Compound	Space group	Case	Method	Remark	Result	experiment
MgCdPdO4	Imma	-	DFT-r2SCAN	-	calculated smallest direct band-gap energy E_g,dir 1.16 eV	-
Zn2GeSiN4	P21, #4	-	GW (G₀W₀@r2SCAN)	-	calculated smallest direct band-gap energy E_g,dir 4.45 eV; QP weight at the VBM 0.79; quasi-particle pole strength at the conduction band bottom 0.82; calculated band gap with SOC 4.45 eV; calculated lowest direct bandgap including spin-orbit interaction 4.45 eV	-
Sc2Ru3Co	R-3m	-1% uniaxial strain along [0001]	DFT (LDA)	-	magnetic moment 0.01 Bohr magnetons per atom	-
BiIn2CrO6	R3	-	r2SCAN+U	-	average Bi Bader charge 1.93 e; average In Bader charge 1.93 e; average Cr Bader charge 1.88 e; average O Bader charge -1.28 e	-
Ga2AlAsSb2	C222	-	DFT-HSE06	-	calculated maximum bandgap in the neighbourhood of the Fermi energy 0.964 eV; calculated energy gap between occupied and unoccupied states 0.964 eV	-
MgAgP	F-43m, #216	-	DFT-r2SCAN	signs depend on the cell's orientation	piezoelectric matrix element d14 (strain-charge form) -5.7 pC/N	-
ZnV2S4	Ima2	-	DFT-r2SCAN	-	highest phonon frequency ω_max 414 1/cm; highest LO phonon frequency at Γ 408 1/cm; centroid of the phonon DOS 239 1/cm; Debye temperature θ_D from the average phonon frequency 459 K; width of the widest forbidden frequency range between phonon bands 0 1/cm; ZPVE 44.5 meV/atom	-
Sc2IrO6	P42/mnm, #136	(0 0 1) slab, terminated by Sc over 2 O	DFT-r2SCAN	-	surface relaxation Δz of the outer Sc atoms (relative to the slab center, outward positive) -0.21 Å	-
CaY3Rh4	P4/mmm, #123	-	DFT-r2SCAN	-	reflectance at 450 nm 32 %; reflectance at 550 nm 45 %; reflectance at 633 nm 57 %; reflectance at 650 nm 59 %	-
TaNi2Te2	Pnma, #62	-	r2SCAN+rVV10	-	average Ni Bader charge -0.46 e; average Ta Bader charge 1.42 e; average Te Bader charge -0.25 e	-
CsNbF6	R-3, #148	-	r2SCAN shifted to the HSE06 gap	-	n_o(589 nm) 1.54; n_c(589 nm) 1.55	-
HfZrO4	Pc	vacancy of Zr next to interstitial H, an ordered alloy	PBE0	v_Zr–H_i(-5) may not be converged; v_Zr can rearrange into a lower defect	association energy (V_Zr (q = -4) + H_i (q = -1) → (V_Zr–H_i) (q = -5), positive if bound) 0.15 eV	-
La2WO4(TeO3)2	C2/c	-	r2SCAN shifted to the HSE06 gap	-	energy at which direct absorption first reaches 1 per micrometre 4.87 eV; calculated absorption onset energy minus bandgap 0.04 eV; energy at which direct absorption first reaches 10 per micrometre 5.03 eV; α_direct at λ = 589 nm 0.00 per μm; ideal solar conversion efficiency of a 0.5 micron thick PV cell without phonon-assisted absorption 0.0 %	-
Zr4TiCu	P4/mmm, #123	-	DFT-r2SCAN	-	magnetic moment 0.00 Bohr magnetons per atom	-
CsBr(110) on top of CdSiAs2(101)	-	-	r2SCAN+rVV10	-	work of separation 0.34 J m-2; minimum atom–atom distance between film and substrate 2.80 Å; interface dipole -0.67 eV	-
P6/mmm YSi2(10-10) on Pmc21 InGaN2(100) [wurtzite (11-20)]	-	-	r2SCAN+rVV10	this method failed a lab check: work of separation	work of separation 2.33 J m-2	-
GdSI	Pmmn, #59	-	vdW-DF-cx	-	ρ 5.08 g/cm3; decomposition energy (negative if stable) 35 meV/atom	GdSI (hexagonal, P-6): density 4.98 g/cm³ (X-ray density)
V4C2As	Pnma, #62	-	DFT-r2SCAN	-	shortest V–C bond length 2.01 Å; shortest V–As bond length 2.50 Å	-
KZnPO4	Pna21, #33	p-type carriers	r2SCAN + spin-orbit coupling	The holes are so heavy that they may hop rather than move in bands, which the calculation assumes	Seebeck coefficient S at T = 900 K and doping concentration 1e+18 cm⁻³ 885 uV/K; Seebeck coefficient S at T = 900 K and doping concentration 1e+19 cm⁻³ 687 uV/K; Seebeck coefficient S at T = 900 K and doping concentration 1e+20 cm⁻³ 489 uV/K; Seebeck coefficient S at T = 900 K and doping concentration 1e+21 cm⁻³ 290 uV/K	-
ZrTi4Ru5	P4/mmm	-	DFT-r2SCAN	-	electric field gradient V_zz at Zr -0.18 ×10²¹ V/m²; asymmetry parameter η of the Zr EFG tensor 0.00; Zr NQCC (absolute value) 0.769 MHz; highest ν_NQR(Zr) 0.231 MHz	-
Tl4Y3BiS8	R-3m, #166	-	r2SCAN+rVV10	-	average atomic basin volume of thallium from Bader analysis 29.5 Å^3; average atomic basin volume of yttrium from Bader analysis 14.6 Å^3; average atomic basin volume of bismuth from Bader analysis 21.5 Å^3; average atomic basin volume of sulfur from Bader analysis 29.2 Å^3	-
Ba2CuAu	P63/mmc, #194	-0.75% uniaxial deformation along [1-100]	DFT-PBEsol	-	electronic density of states near the Fermi level (within about 0.2 eV) 0.659 states/eV per atom; elastic strain energy 0.253 meV/atom; uniaxial stress σ (positive in tension) -0.288 GPa	-
CsCuMn2I8	P-3	-	r2SCAN+U+rVV10	-	average atomic basin volume of cesium from Bader analysis 39.6 Å^3; average atomic basin volume of copper from Bader analysis 12.9 Å^3; average atomic basin volume of manganese from Bader analysis 16.1 Å^3; average atomic basin volume of iodine from Bader analysis 44.8 Å^3	-
GaS2	R3m	-	rev-vdW-DF2	-	ρ 3.07 g/cm3; decomposition energy (negative if stable) 335 meV/atom	-